{"formula": "gallium monophosphide", "sg": "No. 166", "xc": "LDA", "volume of the conventional unit cell (hexagonal axes) [Å³]": 241.0, "number of formula units Z": 6}
{"formula": "Al2Ga2P3Sb", "sg": "No. 156", "xc": "MACE-MPA-0 (machine-learned potential)", "unit cell volume [Å³]": 182.8, "number of formula units Z": 1, "volume per atom [Å³]": 22.85}
{"formula": "titanium", "sg": "No. 191", "xc": "LDA", "unit cell volume (3 atoms) [Å³]": 47.47, "volume per atom [Å³]": 15.82}
{"formula": "TlHg2AgSe2S2", "sg": "No. 8", "xc": "PET-MAD-S 1.6 (machine-learned potential)", "cell volume [Å³]": 442.2, "number of formula units Z": 2}
{"formula": "K3Pu3SnSe8", "sg": "R-3m", "xc": "r²SCAN+rVV10", "cell volume (hexagonal axes, 45 atoms) [Å³]": 1401}
{"formula": "Ag2MgSiS2Se2", "sg": "No. 5", "xc": "PET-MAD-S 1.6 (machine-learned potential)", "cell volume [Å³]": 372.3, "number of formula units Z": 2}
{"formula": "K2PbZrTe4", "sg": "P2/m", "xc": "HSE06", "volume of the conventional unit cell [Å³]": 283.6, "number of formula units Z": 1}
{"formula": "SiGe9", "sg": "No. 44", "xc": "GFN1-xTB (tight binding)", "conventional cell volume (20 atoms) [Å³]": 482.5}
{"formula": "CrTiGe", "sg": "No. 139", "xc": "r²SCAN", "cell volume (12 atoms) [Å³]": 182.8}
{"formula": "CaGe2P2", "sg": "No. 166", "xc": "r²SCAN", "cell volume V (hexagonal axes) [Å³]": 310.5, "number of formula units Z": 3}
{"formula": "WV", "sg": "No. 65", "xc": "PBEsol", "volume of the unit cell [Å³]": 57.35, "number of atoms in the cell": 4}
{"formula": "AgMgSrSi2", "sg": "No. 119", "xc": "SG4", "unit cell volume [Å³]": 204.1, "number of formula units Z": 2}
{"formula": "Sr2RbCsF6", "sg": "No. 146", "xc": "PBE", "conventional cell volume (hexagonal axes) [Å³]": 710.1, "number of formula units Z": 3}
{"formula": "CrTi2Cu6F18", "sg": "No. 164", "xc": "PBE+U", "cell volume (27 atoms) [Å³]": 356.7}
{"formula": "Bi2SnCaO8", "sg": "No. 44", "xc": "MACE-MPA-0+D3(BJ) (machine-learned potential)", "conventional cell volume [Å³]": 678.2, "number of atoms in the cell": 48}
{"formula": "Mo2V3Al2", "sg": "No. 166", "xc": "r²SCAN", "unit cell volume (hexagonal axes) [Å³]": 303.5, "number of atoms in the cell": 21}
{"formula": "Ga2CaAs2O7", "sg": "No. 155", "xc": "HSE06", "unit-cell volume (hexagonal axes, Z = 3) [Å³]": 552.7}
{"formula": "potassium lead tribromide", "sg": "No. 63", "xc": "HSEsol", "unit cell volume [Å³]": 664.4, "number of atoms in the cell": 20}
{"formula": "Co3TiHf2As3", "sg": "No. 156", "xc": "r²SCAN", "cell volume V (9 atoms) [Å³]": 139.3}
{"formula": "SnSc2S4", "sg": "No. 62", "xc": "r²SCAN", "unit cell volume [Å³]": 604.2, "number of formula units Z": 4}
{"formula": "OsY", "sg": "No. 221", "xc": "r²SCAN", "unit cell volume [Å³]": 39.36, "number of atoms in the cell": 2}
{"formula": "SnSi7", "sg": "No. 215", "xc": "GFN1-xTB (tight binding)", "cell volume [Å³]": 183.7, "number of formula units Z": 1}
{"formula": "AlGaInSb3", "sg": "No. 36", "xc": "PBEsol", "unit cell volume (Z = 4) [Å³]": 735.7}
{"formula": "GaPd2", "sg": "No. 62", "xc": "B3LYP", "conventional cell volume (Z = 4) [Å³]": 187.0}